cubic Ta2VMo in #225; DFT (r2SCAN); d_NN(Ta–Mo): 2.78 angstrom; d_NN(Ta–V): 2.78 angstrom
monoclinic C9H16BNS in #9; r²SCAN+rVV10; d_NN(C–H): 1.08 angstrom; d_NN(H–B): 1.21 angstrom; nearest-neighbour spacing d(C–C): 1.39 angstrom; d_NN(C–N): 1.48 angstrom; d_NN(C–S): 1.76 angstrom
monoclinic LiTlNpCl5 in #15; r²SCAN+rVV10; d_NN(Li–Cl): 2.34 angstrom; d_NN(Np–Cl): 2.73 angstrom; d_NN(Tl–Cl): 3.13 angstrom
matteuccite (NaHSO4·H2O); DFT (r2SCAN); d_NN(H–O): 0.97 angstrom; d_NN(S–O): 1.45 angstrom; d_NN(Na–O): 2.33 angstrom